First-principles data

- La₄ZnTe₃ [No. 166]: rev-vdW-DF2 volume of the conventional unit cell (hexagonal axes) 785.0 Å³, number of formula units Z 3
- BiSc₆O₁₂ [No. 148]: r²SCAN volume of the unit cell (hexagonal axes, 57 atoms) 671.5 Å³
- PNb2VO10 [Pm]: SevenNet-0 (machine-learned potential) cell volume 198.8 Å³, number of atoms in the cell 14, volume per atom 14.20 Å³
- HgS [Cmc21]: MACE-MPA-0 (machine-learned potential) unit cell volume (Z = 4) 217.3 Å³, volume per atom 27.16 Å³
- NaZnCl₃ [No. 36]: rVV10 volume of the unit cell (Z = 4) 490.6 Å³
- Sn₄GeSi₇ [No. 156]: r²SCAN volume of the unit cell 297.0 Å³, number of atoms in the cell 12
- In₃Ga [No. 221]: SCAN unit cell volume 96.24 Å³, number of formula units Z 1
- orthorhombic PbO: optB86b-vdW unit-cell volume 154.9 Å³, number of formula units Z 4
- Zr5N4 [R-3m]: PET-OMat-S (machine-learned potential) volume of the conventional unit cell (hexagonal axes, Z = 3) 364.9 Å³
- InGa₄AlP₆ [No. 146]: PET-OMat-S+D3(BJ) (machine-learned potential) unit-cell volume (hexagonal axes, 36 atoms) 757.0 Å³, volume per atom 21.03 Å³
- AgAl5 [C2/m]: optPBE-vdW cell volume V 203.0 Å³, number of atoms in the cell 12
- Cu8Sn3TaS12 [P1]: B3LYP volume of the conventional unit cell 513.6 Å³, number of atoms in the cell 24, volume per atom 21.40 Å³
- Ni₆SiSe₂ [No. 107]: SevenNet-l3i5 (machine-learned potential) unit cell volume (Z = 2) 235.3 Å³
- LiRuIn2 [Fm-3m]: PET-MAD-S 1.6 (machine-learned potential) unit cell volume 270.4 Å³, number of formula units Z 4, volume per atom 16.90 Å³
- AgVO₃ [No. 148]: MACE-MPA-0 (machine-learned potential) cell volume V (hexagonal axes) 378.3 Å³, number of atoms in the cell 30
- ScNbO4 [I41/a]: HSE06 cell volume V (24 atoms) 261.6 Å³